First-principles data

formula  space group  functional  result
Ba₄GeAs₄  P4₂/nmc  r²SCAN+rVV10  EFG tensor eigenvalue V_zz for Ba -5.26 ×10²¹ V/m²; η of the EFG at Ba 0.83; magnitude of e²qQ/h at the Ba site 30.0 MHz; frequency of the uppermost Ba NQR line 16.6 MHz; EFG tensor eigenvalue V_zz for Ge 0.178 ×10²¹ V/m²; η of the EFG at Ge 0.00
CdLiTeI  R3m  r²SCAN+rVV10  EFG tensor eigenvalue V_zz for Te -19.5 ×10²¹ V/m²; η of the EFG at Te 0.00; EFG tensor eigenvalue V_zz for I 11.7 ×10²¹ V/m²; η of the EFG at I 0.00; magnitude of e²qQ/h at the I site 195 MHz; frequency of the uppermost I NQR line 58.6 MHz
AuAg₂Mn  Pmm2  r²SCAN  EFG tensor eigenvalue V_zz for Mn 0.66 ×10²¹ V/m²; η of the EFG at Mn 0.43; magnitude of e²qQ/h at the Mn site 5.30 MHz; frequency of the uppermost Mn NQR line 1.54 MHz
Pd₁₄NiTe  Amm2  r²SCAN  EFG tensor eigenvalue V_zz for Ni 4.17 ×10²¹ V/m²; η of the EFG at Ni 0.94; magnitude of e²qQ/h at the Ni site 16.3 MHz; frequency of the uppermost Ni NQR line 9.28 MHz; EFG tensor eigenvalue V_zz for Te -2.87 ×10²¹ V/m²; η of the EFG at Te 0.13
WPd2Pt3  Cmmm  r²SCAN  EFG tensor eigenvalue V_zz for W -2.46 ×10²¹ V/m²; EFG tensor eigenvalue V_zz for Pd -4.89 ×10²¹ V/m²; η of the EFG at Pd 0.58; magnitude of e²qQ/h at the Pd site 78.0 MHz; frequency of the uppermost Pd NQR line 22.1 MHz
AgInP2Se6  P-31c  r²SCAN+rVV10  EFG tensor eigenvalue V_zz for P -0.22 ×10²¹ V/m²; η of the EFG at P 0.00; EFG tensor eigenvalue V_zz for Se 42.5 ×10²¹ V/m²; η of the EFG at Se 0.42
Hg3OCl2  P-1  r²SCAN+rVV10  EFG tensor eigenvalue V_zz for O 10.1 ×10²¹ V/m²; η of the EFG at O 0.87; magnitude of e²qQ/h at the O site 6.25 MHz; frequency of the uppermost O NQR line 1.69 MHz
Ni₁₂Cr₃V  P4/mmm  r²SCAN  EFG tensor eigenvalue V_zz for V -0.24 ×10²¹ V/m²; η of the EFG at V 0.00; magnitude of e²qQ/h at the V site 0.308 MHz; frequency of the uppermost V NQR line 0.066 MHz
RbSO₃F  Pnma  r²SCAN  EFG tensor eigenvalue V_zz for Rb -2.61 ×10²¹ V/m²; η of the EFG at Rb 0.36; magnitude of e²qQ/h at the Rb site 8.42 MHz; frequency of the uppermost Rb NQR line 4.30 MHz; EFG tensor eigenvalue V_zz for S 10.3 ×10²¹ V/m²; η of the EFG at S 0.05
Ti₂Mn₆Ca₇SrO₂₀  P1  r²SCAN+U  EFG tensor eigenvalue V_zz for Sr -5.69 ×10²¹ V/m²; η of the EFG at Sr 0.63; magnitude of e²qQ/h at the Sr site 42.0 MHz; frequency of the uppermost Sr NQR line 6.77 MHz
CsNiC₂N₂Br  I4/mmm  r²SCAN  EFG tensor eigenvalue V_zz for N -5.64 ×10²¹ V/m²; η of the EFG at N 0.18; magnitude of e²qQ/h at the N site 2.79 MHz; frequency of the uppermost N NQR line 2.22 MHz; EFG tensor eigenvalue V_zz for Br 18.8 ×10²¹ V/m²; η of the EFG at Br 0.00
TcLiCsBr₆  P312  r²SCAN+rVV10  EFG tensor eigenvalue V_zz for Cs -7.05 ×10²¹ V/m²; η of the EFG at Cs 0.00; magnitude of e²qQ/h at the Cs site 0.584 MHz; frequency of the uppermost Cs NQR line 0.125 MHz; EFG tensor eigenvalue V_zz for Li 0.01 ×10²¹ V/m²; η of the EFG at Li 0.03
CePd2Al  Pnma  r²SCAN  EFG tensor eigenvalue V_zz for Pd -8.52 ×10²¹ V/m²; η of the EFG at Pd 0.83; magnitude of e²qQ/h at the Pd site 136 MHz; frequency of the uppermost Pd NQR line 37.0 MHz; EFG tensor eigenvalue V_zz for Al 2.05 ×10²¹ V/m²; η of the EFG at Al 0.09
In₂BaSe₄  I422  r²SCAN+rVV10  EFG tensor eigenvalue V_zz for Ba 1.69 ×10²¹ V/m²; η of the EFG at Ba 0.00; magnitude of e²qQ/h at the Ba site 9.64 MHz; frequency of the uppermost Ba NQR line 4.82 MHz; EFG tensor eigenvalue V_zz for In -3.10 ×10²¹ V/m²; η of the EFG at In 0.37
GaInV₄N₂  P6̄m2  r²SCAN  EFG tensor eigenvalue V_zz for In -22.0 ×10²¹ V/m²; η of the EFG at In 0.00; magnitude of e²qQ/h at the In site 410 MHz; frequency of the uppermost In NQR line 68.4 MHz; EFG tensor eigenvalue V_zz for Ga -14.6 ×10²¹ V/m²; η of the EFG at Ga 0.00
CoZrHfAs  P2₁/m  r²SCAN  EFG tensor eigenvalue V_zz for As 1.56 ×10²¹ V/m²; η of the EFG at As 0.49; magnitude of e²qQ/h at the As site 11.8 MHz; frequency of the uppermost As NQR line 6.12 MHz
Ga₂Pd₄ScY  P6̄m2  r²SCAN  EFG tensor eigenvalue V_zz for Ga 9.75 ×10²¹ V/m²; η of the EFG at Ga 0.00; magnitude of e²qQ/h at the Ga site 40.3 MHz; frequency of the uppermost Ga NQR line 20.1 MHz
Na2Ag2HfTe4  C2/m  r²SCAN+rVV10  EFG tensor eigenvalue V_zz for Hf -9.67 ×10²¹ V/m²; η of the EFG at Hf 0.45; magnitude of e²qQ/h at the Hf site 788 MHz; frequency of the uppermost Hf NQR line 165 MHz
CaMgAg  Cmcm  r²SCAN  EFG tensor eigenvalue V_zz for Ca -0.89 ×10²¹ V/m²; η of the EFG at Ca 0.60; magnitude of e²qQ/h at the Ca site 0.878 MHz; frequency of the uppermost Ca NQR line 0.181 MHz; EFG tensor eigenvalue V_zz for Mg 1.37 ×10²¹ V/m²; η of the EFG at Mg 0.06
In₂NiGd  Cmcm  r²SCAN  EFG tensor eigenvalue V_zz for Gd 9.73 ×10²¹ V/m²; η of the EFG at Gd 0.82; magnitude of e²qQ/h at the Gd site 299 MHz; frequency of the uppermost Gd NQR line 165 MHz; EFG tensor eigenvalue V_zz for Ni -3.01 ×10²¹ V/m²; η of the EFG at Ni 0.55
LaYRh2Ge4  Immm  r²SCAN  EFG tensor eigenvalue V_zz for Rh -6.97 ×10²¹ V/m²; η of the EFG at Rh 0.72
Zn(NH3)CO3  Pna21  r²SCAN+rVV10  EFG tensor eigenvalue V_zz for Zn 4.23 ×10²¹ V/m²; η of the EFG at Zn 0.84; magnitude of e²qQ/h at the Zn site 12.5 MHz; frequency of the uppermost Zn NQR line 3.39 MHz; EFG tensor eigenvalue V_zz for C 2.92 ×10²¹ V/m²; η of the EFG at C 0.11
KSrCrO4  Pnma  r²SCAN+U  EFG tensor eigenvalue V_zz for K 1.21 ×10²¹ V/m²; η of the EFG at K 0.54; magnitude of e²qQ/h at the K site 1.77 MHz; frequency of the uppermost K NQR line 0.928 MHz; EFG tensor eigenvalue V_zz for Sr -6.50 ×10²¹ V/m²; η of the EFG at Sr 0.89
TiMn₂Sr₃O₉  P3̄m1  r²SCAN+U  EFG tensor eigenvalue V_zz for Mn 0.071 ×10²¹ V/m²; η of the EFG at Mn 0.00; magnitude of e²qQ/h at the Mn site 0.567 MHz; frequency of the uppermost Mn NQR line 0.170 MHz; EFG tensor eigenvalue V_zz for Ti -0.045 ×10²¹ V/m²; η of the EFG at Ti 0.00
UCa₂Na₂S₆  C2/m  r²SCAN+rVV10  EFG tensor eigenvalue V_zz for Na -0.33 ×10²¹ V/m²; η of the EFG at Na 0.25; magnitude of e²qQ/h at the Na site 0.829 MHz; frequency of the uppermost Na NQR line 0.419 MHz; EFG tensor eigenvalue V_zz for Ca 1.12 ×10²¹ V/m²; η of the EFG at Ca 0.18
Sc2PdSi  Amm2  r²SCAN  EFG tensor eigenvalue V_zz for Pd 10.4 ×10²¹ V/m²; η of the EFG at Pd 0.08; magnitude of e²qQ/h at the Pd site 166 MHz; frequency of the uppermost Pd NQR line 49.7 MHz; EFG tensor eigenvalue V_zz for Si 2.56 ×10²¹ V/m²; η of the EFG at Si 0.08
TaMnCo  Imma  r²SCAN  EFG tensor eigenvalue V_zz for Ta -4.35 ×10²¹ V/m²; η of the EFG at Ta 0.45; magnitude of e²qQ/h at the Ta site 333 MHz; frequency of the uppermost Ta NQR line 69.9 MHz; EFG tensor eigenvalue V_zz for Mn -2.38 ×10²¹ V/m²; η of the EFG at Mn 0.31
HfTeO₅  C2/c  r²SCAN  EFG tensor eigenvalue V_zz for Hf -32.5 ×10²¹ V/m²; η of the EFG at Hf 0.20; magnitude of e²qQ/h at the Hf site 2646 MHz; frequency of the uppermost Hf NQR line 565 MHz; EFG tensor eigenvalue V_zz for Te 20.8 ×10²¹ V/m²; η of the EFG at Te 0.60
La3RhPdPtSn3  P-6  r²SCAN  EFG tensor eigenvalue V_zz for Pd 19.8 ×10²¹ V/m²; η of the EFG at Pd 0.00; magnitude of e²qQ/h at the Pd site 315 MHz; frequency of the uppermost Pd NQR line 94.6 MHz; EFG tensor eigenvalue V_zz for Sn 10.7 ×10²¹ V/m²; η of the EFG at Sn 0.97
C₉H₁₁NO₅  P2₁  r²SCAN+rVV10  EFG tensor eigenvalue V_zz for N -10.3 ×10²¹ V/m²; η of the EFG at N 0.07; magnitude of e²qQ/h at the N site 5.10 MHz; frequency of the uppermost N NQR line 3.91 MHz
Hf4GaPN2  P-6m2  r²SCAN  EFG tensor eigenvalue V_zz for N -0.20 ×10²¹ V/m²; η of the EFG at N 0.00; magnitude of e²qQ/h at the N site 0.100 MHz; frequency of the uppermost N NQR line 0.075 MHz
ZnPdMg₃  C2/m  r²SCAN  EFG tensor eigenvalue V_zz for Pd -1.13 ×10²¹ V/m²; η of the EFG at Pd 0.58; magnitude of e²qQ/h at the Pd site 18.0 MHz; frequency of the uppermost Pd NQR line 5.11 MHz; EFG tensor eigenvalue V_zz for Zn 1.25 ×10²¹ V/m²; η of the EFG at Zn 0.78